[DFT (r2SCAN)] Mn2PdTe4 in C2/m: Pd quadrupolar coupling constant C_Q (absolute value) = 11.9 MHz, highest NQR transition frequency for Pd = 3.48 MHz
[DFT (r2SCAN)] YPd6Sn4 in P-6m2: CIELAB lightness L* = 78, CIELAB red-green coordinate a* = -4, CIELAB b* = 7, CIELAB chroma C* = 8
[hybrid DFT (HSE06)] Sc6WO12 in R-3, H interstitial (H_{i}): E(0/+) - E_VBM = 3.81 eV, E_CBM - E(0/+) = 0.85 eV, E(-/0) - E_VBM = 3.88 eV, E_CBM - E(-/0) = 0.78 eV
[HSE06 + SOC] MgGa2Se4 in I-4, electron carriers: maximum PF/τ at room temperature = 1.8 ×10¹⁰ W/(m K² s), maximum PF/τ at 600 K = 5.4 ×10¹⁰ W/(m K² s), maximum PF/τ at 900 K = 17 ×10¹⁰ W/(m K² s)